According to r2SCAN+rVV10, a SiS2(110) (Ibam)/BaO(100) (Fm-3m) junction, fit 2 has a work of separation of 0.226 J/m², a shortest distance across of 3.42 Å and an interface dipole of 0.299 eV.
According to r2SCAN+rVV10, a PdCu3(100) (Pm-3m)/NaN3(01-12) (R-3m) junction (remark: this method failed a lab check: work of separation) has a work of separation of 0.579 J/m².